With r²SCAN, we obtain for Ba$_3$PaRu$_2$O$_9$ (P$\bar{3}$m1) a magnetic moment of 3.0 μB per formula unit.

Calculations on ScHf$_3$Si$_4$ (Pm) with r²SCAN yield a magnetic moment of 0.00 μB per formula unit.

With r²SCAN, we obtain for Eu$_2$PdAuIn$_4$ (Amm2) a magnetic moment of 14.35 μB per formula unit.

With r²SCAN, we obtain for cupric molybdate-III (P$\bar{1}$) a magnetic moment of 0.00 μB per formula unit.

Calculations on Rh$_2$Fe$_3$ (I4/mmm) with r²SCAN yield a magnetic moment of 11.50 μB per formula unit.

With r²SCAN+rVV10, we obtain for Na2GeS3 (P21/c) a magnetic moment of 0.00 μB per formula unit.

Calculations on copper(II) tantalate (Imm2) with r²SCAN (remark: other calculations of this phase find no net moment) yield a magnetic moment of 1.00 μB per formula unit.

With r²SCAN, we obtain for tetragonal Fe2B (I4/mcm) a magnetic moment of 4.64 μB per formula unit.

With r²SCAN, we obtain for U2PtC2 (I4/mmm) a magnetic moment of 3.24 μB per formula unit.

With GGA-PBEsol, we obtain for Mn3NiF8 (P2/m) (remark: another spin order may be lower) a magnetic moment of 3.0 μB per formula unit.

With r²SCAN, we obtain for K6CuSi2O8 (P-1) a magnetic moment of 0.00 μB per formula unit.

Calculations on LaNiRh$_2$B$_2$ (Cmmm) with r²SCAN yield a magnetic moment of 0.00 μB per formula unit.

With r²SCAN+rVV10, we obtain for Al$_4$B$_6$O$_{15}$ (R3) a magnetic moment of 0.00 μB per formula unit.

Calculations on magnesium metaniobate (C2) with GGA-PBEsol yield a magnetic moment of 0.00 μB per formula unit.

With r²SCAN, we obtain for Gd(SH)S (P2$_1$/m) a magnetic moment of 0.00 μB per formula unit.

With GGA-PBEsol, we obtain for MgHg2 (I4/mmm) a magnetic moment of 0.00 μB per formula unit.

With r²SCAN+rVV10, we obtain for TaNF$_2$ (Cmcm) a magnetic moment of 0.00 μB per formula unit.

Calculations on MgV$_{10}$Cu$_7$ (Amm2) with r²SCAN yield a magnetic moment of 0.22 μB per formula unit.

Calculations on Rb$_2$NiH$_4$ (I4/mmm) with r²SCAN yield a magnetic moment of 0.00 μB per formula unit.

With HSE, we obtain for CaZr$_4$O$_9$ (P4/n) a magnetic moment of 0.00 μB per formula unit.

Calculations on Mg2SiO4 (Fd-3m) with r²SCAN+U yield a magnetic moment of 0.00 μB per formula unit.

With GGA-PBE, we obtain for RbCuF$_4$ (P4/mbm) a magnetic moment of 0.00 μB per formula unit.

Calculations on Ba$_2$GdPuO$_6$ (Fm$\bar{3}$m) with r²SCAN+U yield a magnetic moment of 0.00 μB per formula unit.

With r²SCAN, we obtain for ZnSbCoO4 (P4322) (remark: another spin order may be lower) a magnetic moment of 2.7 μB per formula unit.